Q: What does r2SCAN+rVV10 give for Pt(111)/Ti-terminated Ti2SC(0001) (211 MAX structure) (remark: this method failed its lab check)?
A: The work of separation is 5.90 J/m², the work of adhesion (at most twice the metal's surface energy) is 4.20 J/m² and the contact angle is 0 degrees.

Task: estimate the r2SCAN+rVV10 result for hexagonal ZnS(0001)A [4H polytype] on a trigonal La2O3(0001) substrate.
Answer: work of separation 1.03 J/m², shortest distance across 1.99 Å and interface dipole 1.76 eV